Calculated properties

compound; space group; system; method; remark; surface formation energy [J m⁻²]
cubic Na3SbSe4; I-43m; (211) surface; r2SCAN+rVV10; may be polar; 0.50